{"compound": "ZrRh6Zn5", "space_group": "Cmmm", "method": "DFT-r2SCAN", "Zr 4d orbital occupancy per atom": 3.0, "centroid of the occupied Zr 4d PDOS (E_F = 0) [eV]": -3.09, "Rh 4d orbital occupancy per atom": 8.6, "centroid of the occupied Rh 4d PDOS (E_F = 0) [eV]": -2.20, "Zn 3d orbital occupancy per atom": 10, "centroid of the occupied Zn 3d PDOS (E_F = 0) [eV]": -6.85}
{"compound": "K2WO4 (potassium tungstate)", "space_group": "C2/m, No. 12", "method": "DFT-r2SCAN", "K 3p orbital occupancy per atom": 6.0, "mean energy of the filled potassium 3p states measured from the valence band edge [eV]": -10.99, "W 5d orbital occupancy per atom": 3.2, "mean energy of the filled tungsten 5d states measured from the valence band edge [eV]": -3.07, "O 2p orbital occupancy per atom": 4.9, "mean energy of the filled oxygen 2p states measured from the valence band edge [eV]": -1.52}
{"compound": "CsH5I2O6F4", "space_group": "P21/c, No. 14", "method": "DFT-r2SCAN", "Cs 5p orbital occupancy per atom": 6.0, "mean energy of the filled cesium 5p states measured from the valence band edge [eV]": -5.27, "H 1s orbital occupancy per atom": 0.4, "mean energy of the filled hydrogen 1s states measured from the valence band edge [eV]": -7.25, "I 5p orbital occupancy per atom": 2.1, "mean energy of the filled iodine 5p states measured from the valence band edge [eV]": -4.91}
{"compound": "C12H17NO4", "space_group": "P-1", "method": "r²SCAN+rVV10", "C 2p orbital occupancy per atom": 2.9, "mean energy of the filled carbon 2p states measured from the valence band edge [eV]": -4.54, "H 1s orbital occupancy per atom": 0.7, "mean energy of the filled hydrogen 1s states measured from the valence band edge [eV]": -4.90, "O 2p orbital occupancy per atom": 4.5, "mean energy of the filled oxygen 2p states measured from the valence band edge [eV]": -3.64}
{"compound": "AuYS2", "space_group": "C2/c, No. 15", "method": "r²SCAN+rVV10", "Y 4d orbital occupancy per atom": 1.7, "Au 5d orbital occupancy per atom": 9.5, "mean energy of the filled gold 5d states measured from the valence band edge [eV]": -2.65, "S 3p orbital occupancy per atom": 4.8, "mean energy of the filled sulfur 3p states measured from the valence band edge [eV]": -2.56}
{"compound": "ordered Zr1.5Ti0.5Ga", "space_group": "Cmmm, No. 65", "method": "DFT-r2SCAN", "Ga 4p orbital occupancy per atom": 2.4, "centroid of the occupied Ga 4p PDOS (E_F = 0) [eV]": -2.23}
{"compound": "AlLa3Ge", "space_group": "C2/m, No. 12", "method": "DFT-r2SCAN", "La 5d orbital occupancy per atom": 2.2, "centroid of the occupied La 5d PDOS (E_F = 0) [eV]": -1.40, "La 4f orbital occupancy per atom": 0.1, "centroid of the occupied La 4f PDOS (E_F = 0) [eV]": -1.03, "Al 3p orbital occupancy per atom": 2.1, "centroid of the occupied Al 3p PDOS (E_F = 0) [eV]": -1.58}
{"compound": "C9H10ClFO2S", "space_group": "P-1", "method": "r²SCAN+rVV10", "S 3p orbital occupancy per atom": 2.8, "mean energy of the filled sulfur 3p states measured from the valence band edge [eV]": -4.70, "Cl 3p orbital occupancy per atom": 5.1, "mean energy of the filled chlorine 3p states measured from the valence band edge [eV]": -2.52, "F 2p orbital occupancy per atom": 5.3, "mean energy of the filled fluorine 2p states measured from the valence band edge [eV]": -5.84}
{"compound": "SrAlO(BO3)", "space_group": "Pccn", "method": "DFT-r2SCAN", "Al 3p orbital occupancy per atom": 0.7, "mean energy of the filled aluminum 3p states measured from the valence band edge [eV]": -3.23, "B 2p orbital occupancy per atom": 1.0, "mean energy of the filled boron 2p states measured from the valence band edge [eV]": -3.78, "O 2p orbital occupancy per atom": 5.1, "mean energy of the filled oxygen 2p states measured from the valence band edge [eV]": -2.09}
{"compound": "InPuF6", "space_group": "Fm-3m", "method": "r²SCAN+U", "Pu 5f orbital occupancy per atom": 5.2, "mean energy of the filled plutonium 5f states measured from the valence band edge [eV]": -0.41, "F 2p orbital occupancy per atom": 5.5, "mean energy of the filled fluorine 2p states measured from the valence band edge [eV]": -5.19}
{"compound": "Cu5NiS4", "space_group": "Pmmn", "method": "DFT-r2SCAN", "Cu 3d orbital occupancy per atom": 9.7, "centroid of the occupied Cu 3d PDOS (E_F = 0) [eV]": -2.49, "Ni 3d orbital occupancy per atom": 8.6, "centroid of the occupied Ni 3d PDOS (E_F = 0) [eV]": -2.41, "S 3p orbital occupancy per atom": 5.0, "centroid of the occupied S 3p PDOS (E_F = 0) [eV]": -4.60}
{"compound": "ordered Sn0.5Ge0.5F3", "space_group": "C2/m, No. 12", "method": "DFT-r2SCAN", "Sn 5s orbital occupancy per atom": 1.9, "mean energy of the filled tin 5s states measured from the valence band edge [eV]": -2.63, "Sn 5p orbital occupancy per atom": 0.6, "mean energy of the filled tin 5p states measured from the valence band edge [eV]": -4.23, "Ge 4s orbital occupancy per atom": 0.5, "mean energy of the filled germanium 4s states measured from the valence band edge [eV]": -8.24}
{"compound": "C7H9Cl4Hg2NO", "space_group": "P-1", "method": "r²SCAN+rVV10", "C 2p orbital occupancy per atom": 2.8, "mean energy of the filled carbon 2p states measured from the valence band edge [eV]": -4.54, "O 2p orbital occupancy per atom": 4.8, "mean energy of the filled oxygen 2p states measured from the valence band edge [eV]": -3.35, "Cl 3p orbital occupancy per atom": 5.6, "mean energy of the filled chlorine 3p states measured from the valence band edge [eV]": -1.49}
{"compound": "La2ScAg2", "space_group": "P4/mbm", "method": "DFT-r2SCAN", "La 5d orbital occupancy per atom": 2.5, "centroid of the occupied La 5d PDOS (E_F = 0) [eV]": -1.45, "La 4f orbital occupancy per atom": 0.1, "centroid of the occupied La 4f PDOS (E_F = 0) [eV]": -1.38, "Sc 3d orbital occupancy per atom": 1.5, "centroid of the occupied Sc 3d PDOS (E_F = 0) [eV]": -0.75}
{"compound": "Pd5AuAs2", "space_group": "Immm", "method": "DFT-r2SCAN", "Pd 4d orbital occupancy per atom": 9.2, "centroid of the occupied Pd 4d PDOS (E_F = 0) [eV]": -3.05, "Au 5d orbital occupancy per atom": 9.8, "centroid of the occupied Au 5d PDOS (E_F = 0) [eV]": -3.79, "As 4s orbital occupancy per atom": 1.6, "centroid of the occupied As 4s PDOS (E_F = 0) [eV]": -12.02}
{"compound": "Ru3CoCa2Ge4", "space_group": "P-4m2, No. 115", "method": "DFT-r2SCAN", "Ge 4p orbital occupancy per atom": 3.0, "centroid of the occupied Ge 4p PDOS (E_F = 0) [eV]": -3.34}
{"compound": "SnAuTb", "space_group": "P63mc, No. 186", "method": "DFT-r2SCAN", "Tb 5d orbital occupancy per atom": 2.2, "centroid of the occupied Tb 5d PDOS (E_F = 0) [eV]": -3.15, "Au 5d orbital occupancy per atom": 9.6, "centroid of the occupied Au 5d PDOS (E_F = 0) [eV]": -5.67, "Sn 5s orbital occupancy per atom": 1.4, "centroid of the occupied Sn 5s PDOS (E_F = 0) [eV]": -8.33}
{"compound": "Nb5Ru6Sb", "space_group": "Immm", "method": "DFT-r2SCAN", "Nb 4d orbital occupancy per atom": 4.0, "centroid of the occupied Nb 4d PDOS (E_F = 0) [eV]": -2.74, "Ru 4d orbital occupancy per atom": 7.3, "centroid of the occupied Ru 4d PDOS (E_F = 0) [eV]": -2.74, "Sb 5s orbital occupancy per atom": 1.4, "centroid of the occupied Sb 5s PDOS (E_F = 0) [eV]": -11.13}
{"compound": "Al3Ti2Hf4C3", "space_group": "C2/c, No. 15", "method": "DFT-r2SCAN", "C 2p orbital occupancy per atom": 3.3, "centroid of the occupied C 2p PDOS (E_F = 0) [eV]": -3.45}
{"compound": "Nb9O25As", "space_group": "C2, No. 5", "method": "DFT-r2SCAN", "O 2p orbital occupancy per atom": 4.8, "mean energy of the filled oxygen 2p states measured from the valence band edge [eV]": -2.35}
{"compound": "LaMg2Pd4Zn", "space_group": "R-3m", "method": "DFT-r2SCAN", "Zn 3d orbital occupancy per atom": 10, "centroid of the occupied Zn 3d PDOS (E_F = 0) [eV]": -7.40}
{"compound": "ordered W0.25Mo0.75B", "space_group": "Amm2, No. 38", "method": "DFT-r2SCAN", "W 5d orbital occupancy per atom": 4.9, "centroid of the occupied W 5d PDOS (E_F = 0) [eV]": -4.14, "Mo 4d orbital occupancy per atom": 5.2, "centroid of the occupied Mo 4d PDOS (E_F = 0) [eV]": -3.85, "B 2p orbital occupancy per atom": 2.5, "centroid of the occupied B 2p PDOS (E_F = 0) [eV]": -5.65}
{"compound": "HgNaBrF2", "space_group": "P21/m, No. 11", "method": "r²SCAN+rVV10", "Hg 5d orbital occupancy per atom": 9.9, "mean energy of the filled mercury 5d states measured from the valence band edge [eV]": -4.57, "Br 4p orbital occupancy per atom": 5.5, "mean energy of the filled bromine 4p states measured from the valence band edge [eV]": -1.16, "F 2p orbital occupancy per atom": 5.8, "mean energy of the filled fluorine 2p states measured from the valence band edge [eV]": -2.13}
{"compound": "Ca8SrAs6", "space_group": "R-3, No. 148", "method": "r²SCAN+rVV10", "As 4s orbital occupancy per atom": 1.8, "mean energy of the filled arsenic 4s states measured from the valence band edge [eV]": -9.28, "As 4p orbital occupancy per atom": 5.0, "mean energy of the filled arsenic 4p states measured from the valence band edge [eV]": -1.17}
{"compound": "Sc3Zn4Sn2", "space_group": "C2/m", "method": "DFT-r2SCAN", "Sn 5p orbital occupancy per atom": 3.7, "centroid of the occupied Sn 5p PDOS (E_F = 0) [eV]": -2.96}
{"compound": "Y3GeO2", "space_group": "Immm", "method": "DFT-r2SCAN", "Y 4d orbital occupancy per atom": 1.8, "centroid of the occupied Y 4d PDOS (E_F = 0) [eV]": -3.61, "Ge 4s orbital occupancy per atom": 1.3, "centroid of the occupied Ge 4s PDOS (E_F = 0) [eV]": -9.03, "Ge 4p orbital occupancy per atom": 3.1, "centroid of the occupied Ge 4p PDOS (E_F = 0) [eV]": -2.55}
{"compound": "In4Ag3PtBa2", "space_group": "P-4m2, No. 115", "method": "DFT-r2SCAN", "In 5s orbital occupancy per atom": 1.4, "centroid of the occupied In 5s PDOS (E_F = 0) [eV]": -5.40, "In 5p orbital occupancy per atom": 2.4, "centroid of the occupied In 5p PDOS (E_F = 0) [eV]": -2.30}
{"compound": "Pd2Y2Si3", "space_group": "Cmcm, No. 63", "method": "DFT-r2SCAN", "Y 4d orbital occupancy per atom": 2.2, "centroid of the occupied Y 4d PDOS (E_F = 0) [eV]": -2.71, "Pd 4d orbital occupancy per atom": 9.2, "centroid of the occupied Pd 4d PDOS (E_F = 0) [eV]": -3.85, "Si 3p orbital occupancy per atom": 2.9, "centroid of the occupied Si 3p PDOS (E_F = 0) [eV]": -3.47}
{"compound": "YVO8Se2", "space_group": "Aem2, No. 39", "method": "DFT-r2SCAN", "O 2p orbital occupancy per atom": 4.8, "mean energy of the filled oxygen 2p states measured from the valence band edge [eV]": -3.09}
{"compound": "Pd20Er3P6", "space_group": "Fm-3m, No. 225", "method": "DFT-r2SCAN", "Er 5d orbital occupancy per atom": 1.9, "centroid of the occupied Er 5d PDOS (E_F = 0) [eV]": -3.30, "Pd 4d orbital occupancy per atom": 9.2, "centroid of the occupied Pd 4d PDOS (E_F = 0) [eV]": -3.54, "P 3p orbital occupancy per atom": 3.5, "centroid of the occupied P 3p PDOS (E_F = 0) [eV]": -5.59}
{"compound": "Cu2SmGe2", "space_group": "I4/mmm, No. 139", "method": "DFT-r2SCAN", "Ge 4p orbital occupancy per atom": 3.2, "centroid of the occupied Ge 4p PDOS (E_F = 0) [eV]": -3.47}
{"compound": "Rh3Ni2", "space_group": "C2/m, No. 12", "method": "DFT-r2SCAN", "Ni 3d orbital occupancy per atom": 8.7, "centroid of the occupied Ni 3d PDOS (E_F = 0) [eV]": -2.19, "Rh 4d orbital occupancy per atom": 8.2, "centroid of the occupied Rh 4d PDOS (E_F = 0) [eV]": -3.08}